Computed values

With PET-OMat-S (machine-learned potential), we obtain for PdO2F [C222_1] a unit cell volume of 197.0 Å³ and a number of atoms in the cell of 16. With r²SCAN-L, we obtain for Al5N2As3 [R3m] a unit cell volume (hexagonal axes, Z = 3) of 520.9 Å³ and a volume per atom of 17.36 Å³.